Computed values

* ScAuSSe [P3m1, trigonal], isolated sheet, 2L: PET-MAD-S 1.6+D3(BJ) (machine-learned potential) cleavage energy 0.42 J/m2
* AuCu3-type In3Y [Pm-3m, cubic]: DFT-r2SCAN lowest optical phonon at the zone centre (negative if imaginary) 91.44 cm⁻¹, electron-phonon coupling constant λ 0.497, electrons' mean free path at 300 K 9.418 nm